{"compound": "Rb2AuI3Br2", "space_group": "P-1", "method": "DFT-HSE06", "volume of the unit cell [Å³]": 347.9, "number of formula units Z": 1}
{"compound": "AsBaCaSb", "space_group": "P212121, orthorhombic", "method": "DFT-r2SCAN", "volume of the unit cell [Å³]": 555.2, "number of formula units Z": 4, "volume per atom [Å³]": 34.70}
{"compound": "CuS2Sm", "space_group": "P21/c, monoclinic", "method": "r²SCAN+rVV10", "volume of the unit cell (16 atoms) [Å³]": 305.0}
{"compound": "C5Ge3Si7Sn", "space_group": "Cm, monoclinic", "method": "DFT (LDA)", "volume of the unit cell [Å³]": 448.4, "number of formula units Z": 2, "volume per atom [Å³]": 14.01}
{"compound": "CaGe3La", "space_group": "Cmcm, orthorhombic", "method": "DFT-r2SCAN", "volume of the unit cell [Å³]": 485.2, "number of atoms in the cell": 20}
{"compound": "Br2Na", "space_group": "C2/m, monoclinic", "method": "DFT-r2SCAN", "volume of the unit cell (12 atoms) [Å³]": 364.3}
{"compound": "Hf2N4VZr", "space_group": "P3m1, trigonal", "method": "DFT-r2SCAN", "volume of the unit cell (Z = 1) [Å³]": 87.90}
{"compound": "Cu4Ni", "space_group": "I4/m, tetragonal", "method": "BEEF-vdW", "volume of the unit cell (Z = 2) [Å³]": 119.7, "volume per atom [Å³]": 11.97}